First-principles data

trigonal TiGeBAsO<sub>8</sub> (P3<sub>1</sub>, No. 144) by HSE06 -> unit cell volume (Z = 3) 468.4 Å³
tetragonal Ti<sub>3</sub>Ru<sub>2</sub>Pt (P4/mmm, No. 123) by PBEsol -> unit-cell volume (6 atoms) 87.19 Å³
trigonal MoCu<sub>2</sub>Au<sub>2</sub> (P-3m1, No. 164) by rev-vdW-DF2 -> cell volume 75.77 Å³, number of atoms in the cell 5
tetragonal ordered SnS<sub>0.8</sub>Te<sub>0.2</sub> (I4/m, No. 87) by rVV10 -> unit-cell volume 547.1 Å³, number of atoms in the cell 20
ScIr2Pb (Fm-3m) by r2SCAN+rVV10 -> unit cell volume (16 atoms) 278.6 Å³
tetragonal LaSbTe (P4/nmm, No. 129) by PBE -> unit-cell volume (6 atoms) 188.7 Å³
monoclinic Cs<sub>2</sub>PbHgCl<sub>6</sub> (P2<sub>1</sub>/m, No. 11) by r2SCAN+rVV10 -> cell volume (20 atoms) 628.4 Å³, volume per atom 31.42 Å³
monoclinic RbInS<sub>2</sub> (C2/c, No. 15) by vdW-DF3-opt2 -> unit cell volume 1883 Å³, number of formula units Z 16, volume per atom 29.42 Å³